{"compound": "InAl3P3As", "space_group": "P3m1, No. 156", "method": "r2SCAN+D3(BJ)", "volume of the unit cell [Å³]": 176.8, "number of formula units Z": 1}
{"compound": "FeRu intermetallic", "space_group": "P4/mmm, No. 123", "method": "GGA-PBEsol", "remark": "doubtful", "volume of the unit cell [Å³]": 23.42, "number of atoms in the cell": 2}
{"compound": "InGa2Al3As5P", "space_group": "Cm", "method": "PET-OMat-S (machine-learned potential)", "volume of the unit cell (Z = 2) [Å³]": 577.4}
{"compound": "LiSnSbS4", "space_group": "Imma, No. 74", "method": "r²SCAN", "volume of the unit cell (28 atoms) [Å³]": 653.0}
{"compound": "TiCo2Al5 intermetallic", "space_group": "I4/mmm, No. 139", "method": "r²SCAN", "volume of the unit cell [Å³]": 216.3, "number of atoms in the cell": 16, "volume per atom [Å³]": 13.52}
{"compound": "GaSb2O4Br", "space_group": "P4/mmm, No. 123", "method": "HSE", "volume of the unit cell [Å³]": 118.4, "number of atoms in the cell": 8, "volume per atom [Å³]": 14.79}
{"compound": "TiCF7", "space_group": "P1, No. 1", "method": "r2SCAN+U+rVV10", "volume of the unit cell [Å³]": 921.6, "number of formula units Z": 8, "volume per atom [Å³]": 12.80}
{"compound": "stannite-type CZGS", "method": "PET-MAD-S 1.6 (machine-learned potential)", "volume of the unit cell (Z = 2) [Å³]": 296.9, "volume per atom [Å³]": 18.56}